Calculated properties

stannite Cu2HgSiTe4 (I-42m, tetragonal), inner-shell 2p electrons of Cu atoms, reference: copper, in space group 225; DFT (r2SCAN); core-level-to-VBM binding energy difference: 932.73 eV; XPS chemical shift: 0.03 eV; initial-state component of the XPS chemical shift: -0.81 eV; relaxation contribution to the binding energy shift: 0.84 eV
BaAg2SnSe2S2 (C2, monoclinic); r2SCAN+SOC (remark: The undoped crystal's own electrons and holes change the coefficient by 10 μV/K or more up to 10¹⁸ per cm³ at 900 K, and the second set's often at heavier doping and lower temperature too. Those values hang on the gap, and on giving electrons and holes the same relaxation time. r2SCAN usually makes a gap too narrow. HSE06 gives these bands a gap of 1.14 eV); intrinsic σ/τ along the most conductive axis at room temperature: 7.5e-06 ×10¹⁸ per Ω m s; intrinsic σ/τ along the most conductive axis at 600 K: 0.0085 ×10¹⁸ per Ω m s; intrinsic σ/τ along the most conductive axis at 900 K: 0.11 ×10¹⁸ per Ω m s; undoped conductivity-to-relaxation-time ratio in the second most conductive principal direction at room temperature: 6.1e-06 ×10¹⁸ per Ω m s; undoped conductivity-to-relaxation-time ratio in the second most conductive principal direction at 600 K: 0.0068 ×10¹⁸ per Ω m s; undoped conductivity-to-relaxation-time ratio in the second most conductive principal direction at 900 K: 0.088 ×10¹⁸ per Ω m s
CaZnPBr (R-3m, rhombohedral); r2SCAN+rVV10; unsigned quadrupole coupling constant (QCC) of Zn: 2.47 MHz; highest nuclear quadrupole resonance frequency of zinc: 0.740 MHz; electric field gradient V_zz at P: -1.33 ×10²¹ V/m²; electric field gradient asymmetry η at the phosphorus nucleus: 0.00; electric field gradient V_zz at Br: 1.07 ×10²¹ V/m²; electric field gradient asymmetry η at the bromine nucleus: 0.00
Cd2ZnO3 (Imm2), Dy on Cd's site, in the growth that favours it most; r2SCAN with HSE06 band edges (remark: further charges may be stable; Its formation energy is below zero at every Fermi level, so either the crystal takes up this defect in bulk, or a competing phase that would limit it isn't listed); energy of formation for net charge +1 with the electron chemical potential at the VBM: -1.59 eV; energy of formation for net charge 0 with the electron chemical potential at the VBM: -0.34 eV
Ra2SrSe3 (P-3m1, trigonal), F substitutional on Se (F_{Se}), Wyckoff 2d, x = 1/3, y = 2/3, z = 0.85; r2SCAN+rVV10 with HSE06 band edges; trap level E_t − E_v (+/0): 2.92 eV; trap depth E_c − E_t (+/0): 0.04 eV
C6H18Cr2N12 (R-3); DFT (r2SCAN); electron band mass: 4.03 m_e
BaAu2SnSe4 (I222, orthorhombic); r2SCAN+rVV10 and r2SCAN; piezoelectric stress coefficient e_33 maximized over crystal orientation: 0.00 C/m2; magnitude of the hydrostatic piezoelectric strain constant: 0.0 pC/N; largest electromechanical coupling k_t²: 0.0 %; highest electromechanical coupling k² in the thickness-shear mode: 0.2 %; largest effective transverse piezoelectric coefficient of a clamped film: 0.08 C/m2; largest energy harvesting figure of merit e_31,f²/ε: 0.06 GPa
FeSnF4 (P-1, triclinic); r2SCAN+U; shear modulus G: 23.3 GPa; Young's modulus: 58.4 GPa; Poisson ratio: 0.26; mass per unit volume: 4.98 g/cc; bulk modulus −V(∂P/∂V): 34.5 GPa; universal anisotropy factor A_U: 1.0
TiNbAs (Pnma, orthorhombic); DFT (r2SCAN); Nb–As nearest-neighbor distance: 2.58 angstrom; Ti–As nearest-neighbor distance: 2.65 angstrom
Ca2AuZn4Ge3 (P-4m2, tetragonal); DFT (r2SCAN); ρ × λ (worst axis): 54.0 ×10⁻¹⁶ Ω m²
LiTl3Sb2S6 (C2/m, monoclinic); DFT (r2SCAN); atomic volume: 23.9 A^3/atom
Sr2Ti6O13 (C2/m), (100) surface, ending in Sr over O, from the bulk band edges; hybrid DFT (HSE06); surface ionization potential: 3.97 eV
CaZnOS (P63mc); SevenNet-0+D3(BJ) (machine-learned potential); ΔH_f: -1.98 eV/atom
beta-Sr2SiO4 (P21/c); DFT (r2SCAN); rate of change of band-gap energy with temperature at room temperature: -1.58 meV/K; energy gap shift due to zero-point motion: -651 meV; E_g(300 K) − E_g(static lattice): -936 meV; E_g(300 K) − E_g(0 K): -285 meV; average ion-clamped dielectric constant: 3.10
CdZn4S2Se3 (R3m, rhombohedral), (0001) in-plane biaxial strain of -1.2%; hybrid DFT (HSE06); calculated smallest direct gap: 2.357 eV; total energy per atom referenced to zero strain: 2.918 meV atom⁻¹; half-trace of the in-plane stress tensor (compression negative): -1.519 GPa
Cs2CdH4 (Pnma, orthorhombic); r2SCAN shifted to the HSE06 gap; absorption threshold for vertical transitions at α = 1 μm⁻¹: 4.83 eV; calculated absorption edge offset above E_g: 0.06 eV; absorption threshold for vertical transitions at α = 10 μm⁻¹: 5.00 eV; 589 nm absorption coefficient due to k-conserving transitions: 0.00 per μm; ideal solar cell efficiency η (thickness L = 0.5 μm, direct absorption): 0.0 %
Ge6SSe4Te (P3m1, trigonal); PBE0; calculated widest band gap in the vicinity of the Fermi level: 1.084 eV; calculated energy gap between occupied and unoccupied states: 1.084 eV
In7GaAs4Bi4 (Pm, monoclinic); DFT (PBEsol); atomic volume: 32.1 A^3/atom
WMoSi4 (P4/nmm, tetragonal); r2SCAN-L; ΔH_f: -0.27 eV/atom
Zn3Se2S(132) (Imm2, orthorhombic); r2SCAN+rVV10; surface energy γ: 0.59 J/m^2
Li3BiSe4 (Cmmm); HSEsol; calculated electronic band gap: 0.00 eV
C12H13CuNO3 (P-1, triclinic); hybrid DFT (HSE06); max abs(m) in Cu atomic spheres: 0.74 μ_B
HgZn7S6Se2 (P3m1); SCAN; atomic volume: 20.9 A^3/atom
Sr2Ca3Zn4 (P2_1/c, monoclinic); DFT (r2SCAN); Zn–Zn nearest-neighbor distance: 2.55 angstrom; Ca–Zn nearest-neighbor distance: 3.11 angstrom; Sr–Zn nearest-neighbor distance: 3.34 angstrom